r2SCAN with HSE06 band edges run on Cd1 Ge1 N2 (I-42d), Mn_Ge, in equilibrium with the phases into which the crystal would decompose finished: formation energy with Fermi level at valence band top (charge 0) = 1.63 eV, formation energy with Fermi level at valence band top (charge -1) = 4.06 eV
r2SCAN meta-GGA run on Al2 As1 Sb1 (P-4m2), 2 + 2 superlattice finished: mean lattice thermal conductivity at 300 K = 38.40 W/(m K), lattice thermal conductivity across the c axis at 300 K = 42.97 W/(m K), lattice thermal conductivity along the c axis at 300 K = 29.26 W/(m K), mean lattice thermal conductivity at 300 K with a single isotope of each element = 39.16 W/(m K)
r2SCAN+U run on Sr3Co2O5Cl2 (Imm2) finished: electron density of states mass = 5.3 m_e, effective density of conduction states at 300 K = 3.1e+20 per cm³, distance to the next conduction band of its spin = 0.11 eV, hole mass = 1.4 m_e, hole density of states mass = 6.1 m_e, effective density of valence states at 300 K = 3.7e+20 per cm³
DD-RSH-CAM with spin-orbit coupling run on LaAlN2 (P3121) finished: calculated excess of the least direct gap over the band gap by DD-RSH-CAM = 0.32 eV
r2SCAN meta-GGA run on Au1 Ba1 Pt1 Sr1 (P3m1) finished: volume = 30.8 Å³/atom
strained cells' stresses (r2SCAN) run on Bi1 Cd1 I3 Te1 (P3m1), temperature: 900, bands: hse06, carriers: electrons, doping: 19 finished: longitudinal modulus, as AMSET was given it = 21 GPa
DFT (PBEsol) run on Mg3 Zr1 (P-6m2) finished: energy of formation = 0.02 eV/atom
DFT (PBEsol) run on Ag2 B1 Ga1 S4 (I-4) finished: lowest optical phonon at the zone centre (negative if imaginary) = 33.05 cm⁻¹, mean electronic relative permittivity = 7.854, mean lattice thermal conductivity at 300 K = 1.206 W/(m K), lattice thermal conductivity across the c axis at 300 K = 1.278 W/(m K), mean lattice thermal conductivity at 300 K with a single isotope of each element = 1.216 W/(m K), long-wavelength refractive index (mean over directions) = 2.803